Computed values

| Compound | Space group | Case | Functional | Remark | Result |
|---|---|---|---|---|---|
| RbCaTiBr6 | C2/c | - | r²SCAN+U+rVV10 shifted to the HSE06 gap | - | calculated onset energy in excess of the band gap Eg 0.13 eV; E_onset (direct absorption, α = 10/μm) 4.01 eV; α_direct at λ = 589 nm 0.00 per μm; ideal solar cell efficiency for a 0.5 μm thick absorber with direct absorption only 2.1 % |
| Ag2HgSiSeS3 | Cm | - | full matrix elements in PBEsol, on HSE06's bands | - | μn computed using full matrix elements 310 cm²/(V s) |
| LaNi2Zn | R-3m, No. 166 | - | r2SCAN | - | G 33.9 GPa; modulus of elasticity 89.9 GPa; transverse contraction ratio 0.33; volumetric mass density 7.43 g/cm3; B 86.3 GPa; universal elastic anisotropy index 0.84 |
| KPb2CrBr8 | P2/m, No. 10 | - | r²SCAN+U+rVV10 | - | effective mass of electrons in the [101] direction 1.2 m_e; effective electron mass at 3° to the [10−1] direction 28 m_e |
| wurtzite-derived ZnSiN2 | - | N_{Si} center | HSE06 | - | E_ZPL (electron capture, initial charge +1) 2.55 eV; lattice reorganization energy λ (e⁻ capture, initial q = +1) 2.46 eV; avg. phonon energy (e⁻ capture at q = +1) 38 meV; Huang–Rhys factor S (lower bound, electron capture, q = +1) 64.1; classical energy barrier to non-radiative electron capture by the defect in charge state +1 0.00 eV |
| AgCd3Zr3F20 | P63/m | - | r2SCAN | - | formation energy relative to the convex hull 14 meV per atom; cohesive energy Ec 4.73 eV/atom; volumetric mass density 4.49 g/cm3 |
| Ti2GaN | P63/mmc | - | r2SCAN | - | real part of the relative permittivity at 633 nm 6.9; imaginary permittivity ε″ at 633 nm 22 |
| Ta2C | Pnnm, No. 58 | - | r2SCAN | - | single-crystal elastic constant C44 121 GPa; single-crystal elastic constant C55 121 GPa; single-crystal elastic constant C66 181 GPa |
| amorphous Si64Mg29Al7 oxide | - | - | r²SCAN+rVV10 | a learned potential made the glass | high-frequency dielectric constant 2.41; zero-frequency dielectric constant 5.75 |
| SrAg2SnS4 | I222, No. 23 | - | r²SCAN+rVV10 | - | formation energy -0.9 eV/atom |
| Sr2Au4SnGe3 | P-4m2, No. 115 | - | r2SCAN | - | σ_abs/V for a small spherical nanoparticle in water at λ = 400–700 nm 22 μm²/μm³; σ_abs/V for a small spherical nanoparticle in water at λ = 700–1350 nm 6.6 μm²/μm³ |
| InTaOBr2Cl2 | C2 | - | r²SCAN + SOC | - | spin splitting of the valence band 0.00 meV; conduction band spin-splitting energy 1 meV |
| Cs2LaGdS4 | P-3m1, No. 164 | - | r²SCAN+rVV10 shifted to the HSE06 gap | - | refractive index in the long-wavelength limit 2.17; optical dielectric constant 4.71; refractive index n (λ = 589 nm) 2.28; Δn (long-wavelength limit) 0.069; optical birefringence at 589 nm 0.086; Abbe number (νd) 14 |
| KFeSi3O8 | P-1, No. 2 | neutral Va_{O} center | r²SCAN+U | - | vacancy-induced change in total magnetic moment 0.00 μB |
| Zr4B2SbS | P-6m2, No. 187 | - | PBEsol | - | mean density of states in a window of roughly ±0.2 eV centred on EF 0.362 states/eV per atom; G_Hill 94.97 GPa; E_VRH 232.5 GPa; second-order elastic constant C11 245.7 GPa; second-order elastic constant C12 75.65 GPa; second-order elastic constant C13 90.01 GPa |
| GeSiCl | P-3m1, No. 164 | - | r²SCAN+rVV10 | - | E(VB) − E(VB−1) 0.00 eV |